DFT results

formula; symmetry; system; method; remark; result
LaCu4Ag; #65; -; r²SCAN; -; "density 8.34 g cm⁻³; formation energy with respect to competing phases 31 meV per atom; cohesive energy 3.86 eV per atom; total density of states (TDOS) at E_F 0.61 per eV per atom"
Zr3TaTe8; R-3m; -; r²SCAN+rVV10; -; "R(450 nm) 26 %; R(550 nm) 25 %; R(633 nm) 36 %; R(650 nm) 39 %"
Na5CoF8; #65; -; r²SCAN+U; -; "a-axis electron effective mass 29 m0; effective mass of electrons along the crystallographic b axis 40 m0"
Rb2ZnGeSe4; #121; T = 300 K; r²SCAN+rVV10; -; "frequency ω at which the normalized cumulative κ_L reaches 50% 43 cm^-1; frequency ω at which the normalized cumulative κ_L reaches 90% 122 cm^-1"
Ag3Au2Bi2; #12; -; r²SCAN; -; "per-atom electron population of the occupied Bi(6p) states 3.4; Bi 6p-band center vs. E_F (occupied states) -3.29 eV"
Cm2Sn2O7; #227; -; r²SCAN; -; energy separation to the next valence band of the same spin 0.13 eV
FeRu2O6; #136; -; r²SCAN+U; -; "CIE 1976 lightness 67; CIELAB a* (+ red, − green) -2; b* (CIELAB color) 3; CIELAB chroma C* 4"
BiTaO4(010) [Pnna] with a Zr2InN(0001) [P63/mmc] overlayer; -; -; r²SCAN+rVV10; this method failed a lab check: work of separation; interfacial work of separation 2.91 J/m²